We ran r2SCAN meta-GGA on Ag$_{3}$SF (space group R3) (remark: signs depend on the cell's orientation) and found that its lattice contribution to the linear electro-optic coefficient r$_{51}$ is 1.95 pm/V, its lattice contribution to the linear electro-optic coefficient r$_{13}$ is 1.61 pm/V, its lattice contribution to the linear electro-optic coefficient r$_{11}$ is 0.09 pm/V, its lattice contribution to the linear electro-optic coefficient r$_{22}$ is -0.51 pm/V, its lattice contribution to the linear electro-optic coefficient r$_{33}$ is -0.92 pm/V and its lattice contribution to the linear electro-optic coefficient r$_{41}$ is -0.32 pm/V.
We ran r2SCAN meta-GGA on RhBiSe (space group P2$_{1}$3) (remark: signs depend on the cell's orientation) and found that its lattice contribution to the linear electro-optic coefficient r$_{41}$ is 0.30 pm/V.
When MgCdS2 (space group R3m) is calculated with r2SCAN meta-GGA (remark: signs depend on the cell's orientation), the lattice contribution to the linear electro-optic coefficient r$_{22}$ is -0.44 pm/V, the lattice contribution to the linear electro-optic coefficient r$_{33}$ is -0.03 pm/V, the lattice contribution to the linear electro-optic coefficient r$_{13}$ is -0.41 pm/V and the lattice contribution to the linear electro-optic coefficient r$_{51}$ is -0.32 pm/V.
When Sr$_{2}$SeO$_{5}$ (space group I4mm) is calculated with r2SCAN meta-GGA (remark: signs depend on the cell's orientation), the lattice contribution to the linear electro-optic coefficient r$_{33}$ is -2.23 pm/V, the lattice contribution to the linear electro-optic coefficient r$_{51}$ is 1.89 pm/V and the lattice contribution to the linear electro-optic coefficient r$_{13}$ is -0.10 pm/V.
When Zr3Pd4Sb4 (space group I-42m) is calculated with r2SCAN meta-GGA (remark: signs depend on the cell's orientation), the lattice contribution to the linear electro-optic coefficient r$_{41}$ is -0.56 pm/V and the lattice contribution to the linear electro-optic coefficient r$_{63}$ is -0.56 pm/V.
When AlGaMgS$_{4}$ (space group I$\bar{4}$) is calculated with r2SCAN meta-GGA (remark: signs depend on the cell's orientation), the lattice contribution to the linear electro-optic coefficient r$_{41}$ is 0.25 pm/V, the lattice contribution to the linear electro-optic coefficient r$_{63}$ is -0.18 pm/V, the lattice contribution to the linear electro-optic coefficient r$_{51}$ is -0.16 pm/V and the lattice contribution to the linear electro-optic coefficient r$_{13}$ is 0.05 pm/V.
We ran r2SCAN meta-GGA on Zn$_{3}$Ca$_{4}$F$_{14}$ (space group P$\bar{6}$2m) (remark: signs depend on the cell's orientation) and found that its lattice contribution to the linear electro-optic coefficient r$_{11}$ is -1.42 pm/V.
When ordered ZnSe$_{0.5}$S$_{0.5}$ (space group P$\bar{4}$m2) is calculated with r2SCAN meta-GGA (remark: signs depend on the cell's orientation), the lattice contribution to the linear electro-optic coefficient r$_{51}$ is -0.35 pm/V and the lattice contribution to the linear electro-optic coefficient r$_{13}$ is -0.35 pm/V.
When AlCuSiSe$_{4}$ (space group I$\bar{4}$) is calculated with r2SCAN meta-GGA (remark: signs depend on the cell's orientation), the lattice contribution to the linear electro-optic coefficient r$_{41}$ is 0.83 pm/V, the lattice contribution to the linear electro-optic coefficient r$_{63}$ is 0.30 pm/V, the lattice contribution to the linear electro-optic coefficient r$_{51}$ is 0.02 pm/V and the lattice contribution to the linear electro-optic coefficient r$_{13}$ is 0.12 pm/V.
When Ca2ScGaS5 (space group Cmc21) is calculated with r2SCAN meta-GGA (remark: signs depend on the cell's orientation), the lattice contribution to the linear electro-optic coefficient r$_{42}$ is -0.67 pm/V, the lattice contribution to the linear electro-optic coefficient r$_{13}$ is 0.43 pm/V, the lattice contribution to the linear electro-optic coefficient r$_{51}$ is 0.17 pm/V, the lattice contribution to the linear electro-optic coefficient r$_{23}$ is 0.20 pm/V and the lattice contribution to the linear electro-optic coefficient r$_{33}$ is 0.16 pm/V.
When Al$_{4}$SrBaO$_{8}$ (space group Imm2) is calculated with r2SCAN meta-GGA (remark: signs depend on the cell's orientation), the lattice contribution to the linear electro-optic coefficient r$_{42}$ is -0.46 pm/V, the lattice contribution to the linear electro-optic coefficient r$_{51}$ is -0.50 pm/V, the lattice contribution to the linear electro-optic coefficient r$_{13}$ is -0.43 pm/V, the lattice contribution to the linear electro-optic coefficient r$_{23}$ is 0.05 pm/V and the lattice contribution to the linear electro-optic coefficient r$_{33}$ is -0.50 pm/V.
We ran r2SCAN meta-GGA on LiAlSi (space group F-43m) (remark: signs depend on the cell's orientation) and found that its lattice contribution to the linear electro-optic coefficient r$_{41}$ is -0.25 pm/V.
When KLaGeS4 (space group P21) is calculated with r²SCAN and r²SCAN+rVV10 (remark: signs depend on the cell's orientation), the lattice contribution to the linear electro-optic coefficient r$_{22}$ is -1.05 pm/V, the lattice contribution to the linear electro-optic coefficient r$_{12}$ is 1.21 pm/V, the lattice contribution to the linear electro-optic coefficient r$_{32}$ is 0.90 pm/V, the lattice contribution to the linear electro-optic coefficient r$_{61}$ is 0.28 pm/V, the lattice contribution to the linear electro-optic coefficient r$_{52}$ is -0.63 pm/V and the lattice contribution to the linear electro-optic coefficient r$_{43}$ is 0.06 pm/V.
When GaInZnTe$_{2}$Se$_{2}$ (space group C2) is calculated with r²SCAN and r²SCAN+rVV10 (remark: signs depend on the cell's orientation), the lattice contribution to the linear electro-optic coefficient r$_{12}$ is 0.54 pm/V, the lattice contribution to the linear electro-optic coefficient r$_{61}$ is 0.03 pm/V, the lattice contribution to the linear electro-optic coefficient r$_{43}$ is -1.21 pm/V, the lattice contribution to the linear electro-optic coefficient r$_{32}$ is -0.10 pm/V, the lattice contribution to the linear electro-optic coefficient r$_{22}$ is 0.31 pm/V and the lattice contribution to the linear electro-optic coefficient r$_{41}$ is -0.27 pm/V.
When ordered Mg$_{0.2}$Cd$_{0.8}$Te (space group R3m) is calculated with r²SCAN and r²SCAN+rVV10 (remark: signs depend on the cell's orientation), the lattice contribution to the linear electro-optic coefficient r$_{33}$ is 0.47 pm/V, the lattice contribution to the linear electro-optic coefficient r$_{22}$ is -0.51 pm/V, the lattice contribution to the linear electro-optic coefficient r$_{13}$ is -0.46 pm/V and the lattice contribution to the linear electro-optic coefficient r$_{51}$ is -0.37 pm/V.
When LaCaAsS (space group R3m) is calculated with r²SCAN and r²SCAN+rVV10 (remark: signs depend on the cell's orientation), the lattice contribution to the linear electro-optic coefficient r$_{33}$ is -2.05 pm/V, the lattice contribution to the linear electro-optic coefficient r$_{13}$ is -2.75 pm/V, the lattice contribution to the linear electro-optic coefficient r$_{22}$ is 0.47 pm/V and the lattice contribution to the linear electro-optic coefficient r$_{51}$ is -0.92 pm/V.
We ran r2SCAN meta-GGA on MgCdSi2P4 (space group I-4) (remark: signs depend on the cell's orientation) and found that its lattice contribution to the linear electro-optic coefficient r$_{41}$ is 0.03 pm/V, its lattice contribution to the linear electro-optic coefficient r$_{63}$ is 0.05 pm/V, its lattice contribution to the linear electro-optic coefficient r$_{13}$ is -0.03 pm/V and its lattice contribution to the linear electro-optic coefficient r$_{51}$ is 0.03 pm/V.
We ran r²SCAN and r²SCAN+rVV10 on Tl$_{4}$SiS$_{4}$ (space group Cc) (remark: signs depend on the cell's orientation) and found that its lattice contribution to the linear electro-optic coefficient r$_{11}$ is -11.1 pm/V, its lattice contribution to the linear electro-optic coefficient r$_{31}$ is -3.73 pm/V, its lattice contribution to the linear electro-optic coefficient r$_{13}$ is -3.42 pm/V, its lattice contribution to the linear electro-optic coefficient r$_{51}$ is -3.08 pm/V, its lattice contribution to the linear electro-optic coefficient r$_{42}$ is -1.73 pm/V and its lattice contribution to the linear electro-optic coefficient r$_{62}$ is 1.38 pm/V.
When lithium indium diphosphate (space group P2$_{1}$) is calculated with r2SCAN meta-GGA (remark: signs depend on the cell's orientation), the lattice contribution to the linear electro-optic coefficient r$_{43}$ is 0.37 pm/V, the lattice contribution to the linear electro-optic coefficient r$_{63}$ is -0.22 pm/V, the lattice contribution to the linear electro-optic coefficient r$_{22}$ is 0.16 pm/V, the lattice contribution to the linear electro-optic coefficient r$_{61}$ is 0.14 pm/V, the lattice contribution to the linear electro-optic coefficient r$_{32}$ is 0.13 pm/V and the lattice contribution to the linear electro-optic coefficient r$_{12}$ is 0.12 pm/V.
We ran r²SCAN and r²SCAN+rVV10 on AlGaMgTe$_{2}$Se$_{2}$ (space group C2) (remark: signs depend on the cell's orientation) and found that its lattice contribution to the linear electro-optic coefficient r$_{43}$ is 0.83 pm/V, its lattice contribution to the linear electro-optic coefficient r$_{61}$ is -0.11 pm/V, its lattice contribution to the linear electro-optic coefficient r$_{12}$ is 0.09 pm/V, its lattice contribution to the linear electro-optic coefficient r$_{32}$ is 0.04 pm/V, its lattice contribution to the linear electro-optic coefficient r$_{22}$ is -0.03 pm/V and its lattice contribution to the linear electro-optic coefficient r$_{52}$ is -0.15 pm/V.
When Ge$_{2}$O$_{7}$S (space group Pmn2$_{1}$) is calculated with r²SCAN and r²SCAN+rVV10 (remark: signs depend on the cell's orientation), the lattice contribution to the linear electro-optic coefficient r$_{33}$ is 2.46 pm/V, the lattice contribution to the linear electro-optic coefficient r$_{23}$ is -1.43 pm/V, the lattice contribution to the linear electro-optic coefficient r$_{51}$ is 0.65 pm/V, the lattice contribution to the linear electro-optic coefficient r$_{42}$ is -0.13 pm/V and the lattice contribution to the linear electro-optic coefficient r$_{13}$ is 0.40 pm/V.
We ran r2SCAN meta-GGA on KCd(CO3)F (space group P-6c2) (remark: signs depend on the cell's orientation) and found that its lattice contribution to the linear electro-optic coefficient r$_{22}$ is -1.69 pm/V.
When wurtz-stannite CdCu$_{2}$SiSe$_{4}$ is calculated with r2SCAN meta-GGA (remark: signs depend on the cell's orientation), the lattice contribution to the linear electro-optic coefficient r$_{33}$ is 0.51 pm/V, the lattice contribution to the linear electro-optic coefficient r$_{23}$ is -0.78 pm/V, the lattice contribution to the linear electro-optic coefficient r$_{42}$ is -0.51 pm/V, the lattice contribution to the linear electro-optic coefficient r$_{13}$ is -0.43 pm/V and the lattice contribution to the linear electro-optic coefficient r$_{51}$ is -0.43 pm/V.
When MgSr$_{2}$SbAs (space group Cmc2$_{1}$) is calculated with r²SCAN and r²SCAN+rVV10 (remark: signs depend on the cell's orientation), the lattice contribution to the linear electro-optic coefficient r$_{33}$ is -1.81 pm/V, the lattice contribution to the linear electro-optic coefficient r$_{42}$ is 0.34 pm/V, the lattice contribution to the linear electro-optic coefficient r$_{23}$ is 0.29 pm/V, the lattice contribution to the linear electro-optic coefficient r$_{51}$ is -0.08 pm/V and the lattice contribution to the linear electro-optic coefficient r$_{13}$ is 0.14 pm/V.
We ran r2SCAN meta-GGA on Al$_{4}$Y$_{4}$O$_{11}$ (space group Pm) (remark: signs depend on the cell's orientation) and found that its lattice contribution to the linear electro-optic coefficient r$_{11}$ is -5.06 pm/V, its lattice contribution to the linear electro-optic coefficient r$_{33}$ is 3.21 pm/V, its lattice contribution to the linear electro-optic coefficient r$_{31}$ is -1.74 pm/V, its lattice contribution to the linear electro-optic coefficient r$_{51}$ is 0.26 pm/V, its lattice contribution to the linear electro-optic coefficient r$_{13}$ is -0.12 pm/V and its lattice contribution to the linear electro-optic coefficient r$_{53}$ is -0.39 pm/V.
We ran r2SCAN meta-GGA on NbSrAsO$_{6}$ (space group P312) (remark: signs depend on the cell's orientation) and found that its lattice contribution to the linear electro-optic coefficient r$_{22}$ is -4.14 pm/V and its lattice contribution to the linear electro-optic coefficient r$_{41}$ is -0.48 pm/V.